[rev-vdW-DF2] trigonal GeBiSb3Te7 [P3m1]: computed gap between filled and empty levels = 0.177 eV
[PBEsol] trigonal Cd2SSe [P3m1], point defect Va_{Se}[0] (site 1 of 2), supercell of 32 atoms: computed gap between filled and empty levels = 1.067 eV
[r²SCAN+D3(BJ)] trigonal Mo4SSe7 [P3m1], point defect Va_{Mo}[0] (site 4 of 4), supercell of 36 atoms (remark: doubtful: the moment doesn't fit the electron count, so bands are partly filled on this k-mesh): computed gap between filled and empty levels = 0.000 eV